Calculated properties

compound	space group	system	method	remark	result
monoclinic NdBi2TiNbO9	P21, No. 4	-	hybrid DFT (HSE06)	4f levels left out	calculated least direct gap 3.92 eV; calculated band gap with spin-orbit coupling 3.90 eV
gray Se	-	free holes	HSE06 with spin–orbit coupling	-	Seebeck coefficient at 300 K (doping 1e+18 per cm³) 623 μV/K; Seebeck coefficient at 300 K (doping 1e+19 per cm³) 424 μV/K; Seebeck coefficient at 300 K (doping 1e+20 per cm³) 228 μV/K; Seebeck coefficient at 300 K (doping 1e+21 per cm³) 55 μV/K
Y2BiO2	I4/mmm	+2.4% biaxial strain in the (100) plane	DFT-LDA	-	volume 19.5 Å³ per atom
triclinic La2MgCrO6	P-1, No. 2	-	r²SCAN with spin–orbit coupling	-	magnetic anisotropy constant 0.013 MJ/m³; magnetic anisotropy energy 0.0094 meV per magnetic atom